DFT results

crystal; symmetry; theory; density of states at the Fermi level [per eV per atom]
Nb₄W₃Mo₄; C2/m; r²SCAN; 0.46
YNiCu₄; P-6m2; r²SCAN; 0.53
ScMoSi; Pnma; r²SCAN; 0.50
Mg₂Ni₆B; Fm-3m; r²SCAN; 0.78
MnP-type iridium monosilicide; Pnma; r²SCAN; 0.35
U₂RuPt₃Si₄; P-4m2; r²SCAN; 0.32
Ti₈MnPd₃; P4/mmm; r²SCAN; 0.81
YIr2Ge2; P4/nmm; r²SCAN; 0.45